Calculated properties

We ran r²SCAN on ScCu2In (P63/mmc) and found that its imaginary dielectric function ε$_{2}$ (interband only) at 0.5 eV is 14, its imaginary dielectric function ε$_{2}$ (interband only) at 0.75 eV is 20, its imaginary dielectric function ε$_{2}$ (interband only) at 1 eV is 25, its imaginary dielectric function ε$_{2}$ (interband only) at 1.25 eV is 25, its imaginary dielectric function ε$_{2}$ (interband only) at 1.5 eV is 23 and its imaginary dielectric function ε$_{2}$ (interband only) at 2 eV is 21.

When R-3c Ga2O3(01-12) on Cmcm Ta3N5(110) is calculated with r2SCAN+rVV10 with HSE06 band edges, the barrier height for holes going from the film to the substrate is -2.19 eV and the barrier height for electrons going from the substrate to the film is 0.20 eV.